Simulation summary

Calculations on SrPt2SiAl (space group I-4m2, no. 119) with HSE03 yield a calculated Eg of 0.0 eV.

Calculations on Co2PdPt9 intermetallic (space group P4/mmm, no. 123) with DFT-r2SCAN yield an incompressibility of 245 GPa.

Calculations on fluorite-type nickel disilicide (+1.5% (001) biaxial strain) with DFT (LDA) yield a calculated Eg of 0.0 eV.

With r2SCAN+SOC, we obtain for the cesium gold iodide CsAuI2 (space group C2/m, no. 12) a spin splitting ΔEVB of 0.00 meV, a k-linear spin-splitting coefficient of the valence band of 0.00 eV Å, a spin-orbit-induced spin splitting in the conduction band of 0.00 meV and a spin-splitting coefficient αCB of 0.00 eV Å.

With DFT-r2SCAN, we obtain for Mg2PdZnGa intermetallic (space group P2_1/m, no. 11) a CIE L* of 82, a redness (a*) of 4, a CIELAB b* (+ yellow, − blue) of -2 and a CIELAB chroma of 5.

Calculations on Sb2OSe2 (space group C2/m, no. 12) with r2SCAN+rVV10 yield a formation enthalpy of -0.7 eV/atom.

With r2SCAN+U+rVV10 shifted to the HSE06 gap, we obtain for the manganese iron oxide Mn3FeO8 (space group R-3m, no. 166) a refractive index perpendicular to the c axis at 589 nm of 2.87 and a refractive index for 589 nm light polarised parallel to the c-axis of 2.27.

With r2SCAN+U, we obtain for the potassium calcium uranium bromide KCaUBr6 (space group P-31c, no. 163) a zz component of the K electric-field-gradient tensor in its principal axis system of 0.014 ×10²¹ V/m², a η of the EFG at K of 0.00, a magnitude of the K quadrupole coupling constant of 0.021 MHz, a highest-frequency K NQR line of 0.010 MHz, a zz component of the Ca electric-field-gradient tensor in its principal axis system of 0.088 ×10²¹ V/m² and a η of the EFG at Ca of 0.00.

With DFT-r2SCAN, we obtain for Sc2CoNiIn4 intermetallic (space group Amm2, no. 38) an indium 5s occupation number per atom of 1.1, an occupied In 5s band center relative to the Fermi level of -6.10 eV, an indium 5p occupation number per atom of 2.4 and an occupied In 5p band center relative to the Fermi level of -3.08 eV.

With DFT-r2SCAN, we obtain for the strontium zinc oxide Sr2ZnO3 (space group Pnma, no. 62) a zz component of the Zn electric-field-gradient tensor in its principal axis system of 1.78 ×10²¹ V/m², a η of the EFG at Zn of 0.57, a magnitude of the Zn quadrupole coupling constant of 5.26 MHz and a highest-frequency Zn NQR line of 1.49 MHz.

With DFT-r2SCAN, we obtain for Mg12IrIn6 intermetallic (space group R-3, no. 148) a N(EF) of 0.31 per eV per atom.

Calculations on TaPd2 intermetallic (space group Immm, no. 71) (uniaxial [001] strain of -1.5%) with PET-OMat-S (machine-learned potential) yield a minimum optical phonon frequency ω_min at the Γ point (imaginary modes negative) of 111.5 1/cm.

With AM05, we obtain for Sn2Ge4SiC (space group Fmm2) (+0.8% uniaxial strain along [001]) a volume of 22 Å³ per atom.

Calculations on the sodium protactinium plutonium nitride Na3PaPu2N6 (space group C2/m, no. 12) with DFT-r2SCAN yield a hole mass along the b-axis of 0.58 mₑ and a mh* (5° from c*) of 24 mₑ.

With PBEsol, on the structure from r2SCAN+U, of the electrons alone, at long wavelengths, we obtain for the bismuth magnesium manganese oxide Bi2MgMnO6 (space group R3, no. 146) a PBEsol refractive index of 2.773 and a PBEsol birefringence of 0.118.

Calculations on the calcium nickel cobalt nitride Ca2NiCoN2 (space group P4_2/mnm, no. 136) with DFT-r2SCAN yield a formation enthalpy of -0.7 eV/atom.